Calculated properties

[r²SCAN+rVV10] SrZrBi in P4/nmm: energy above the convex hull = 86 meV/atom, cohesive energy = 4.18 eV per atom, N(EF) = 0.33 per eV per atom, bare linear specific-heat coefficient γb = 2.34 mJ/(mol K²), theoretical density = 7.09 g/cm³, formation energy E_f calculated with spin–orbit coupling (SOC) = -0.662 eV per atom
[PBEsol+DMFT] NiS2 in Pnnm, (100) surface, 9.0 Å film: electronic specific-heat coefficient γ = 11.448 mJ/(mol K²)
[r²SCAN+rVV10] glassy Hf33.9Mg6.5O30.4N29.2 (remark: a learned potential made the glass): lattice vibrational entropy at 300 K = 2.45 k_B per atom, zero-point energy = 67.9 meV/atom
[r²SCAN, harmonic] BaW2O6 in C2/m, element: Ba: high-to-low edge ratio of the lowest-lying vibrational band gap at the r2SCAN level (1 if no gap opens) = 1.03, r2SCAN zero-point vibrational energy = 67.2 meV/atom, S_vib(298 K, r2SCAN) = 196.2 J/(mol K), barium phonon band centre ωav (r2SCAN) = 93 1/cm, Ba-sublattice mean force constant at the r2SCAN level = 85 N/m, RMS displacement of Ba along one axis at 0 K (r2SCAN) = 0.0393 Å
[PET-OMAD-S (machine-learned potential)] CaMgSn in P4/nmm: S(298.15 K) = 108.45 J/(mol K)
[PBEsol+DMFT] Ni2AlSi in Fm-3m, on the lattice of Ru2AlSi: electronic specific-heat coefficient γ = 3.368 mJ/(mol K²)
[r2SCAN] La8Al3Ge9 in C2/m: energy above the convex hull = 72 meV/atom, cohesive energy = 4.65 eV per atom, N(EF) = 0.41 per eV per atom, bare linear specific-heat coefficient γb = 19.4 mJ/(mol K²), theoretical density = 6.19 g/cm³
[r²SCAN+rVV10, quasi-harmonic to first order, at constant pressure, with the electrons' part, if any] Na5Nd3Bi2O10 in P-1: CP (r²SCAN, T = 300 K) = 436 J/(mol K)
[r2SCAN] SrPt2GaAl in I-4m2: energy above the convex hull = 23 meV/atom, cohesive energy = 4.90 eV per atom, N(EF) = 0.43 per eV per atom, bare linear specific-heat coefficient γb = 5.10 mJ/(mol K²), theoretical density = 9.58 g/cm³, formation energy E_f calculated with spin–orbit coupling (SOC) = -0.958 eV per atom
[r2SCAN] Ca3PbH2 in Cmcm: heat capacity at 50 K and constant volume = 41.4 J/(mol K), heat capacity at 100 K and constant volume = 73.2 J/(mol K), heat capacity at 200 K and constant volume = 93.6 J/(mol K), heat capacity at 298 K and constant volume = 106.2 J/(mol K), heat capacity at 600 K and constant volume = 130.8 J/(mol K), heat capacity at 1000 K and constant volume = 141.6 J/(mol K)
[r2SCAN] Ta2NbAu in P4/mmm: energy above the convex hull = 67 meV/atom, cohesive energy = 6.50 eV per atom, N(EF) = 0.81 per eV per atom, bare linear specific-heat coefficient γb = 7.64 mJ/(mol K²), theoretical density = 15.24 g/cm³, formation energy E_f calculated with spin–orbit coupling (SOC) = -0.080 eV per atom
[r2SCAN] LaScIn in P4/nmm: energy above the convex hull = 104 meV/atom, cohesive energy = 3.84 eV per atom, N(EF) = 0.54 per eV per atom, bare linear specific-heat coefficient γb = 3.78 mJ/(mol K²), theoretical density = 5.72 g/cm³